* Zr3IrAl3Si2 (space group P-62m): r²SCAN field gradient Vzz (Zr) 4.34 ×10²¹ V/m², field gradient's asymmetry (Zr) 0.49, quadrupole coupling size (Zr) 18.5 MHz, highest NQR line (Zr) 5.31 MHz, field gradient Vzz (Al) -2.20 ×10²¹ V/m², field gradient's asymmetry (Al) 0.60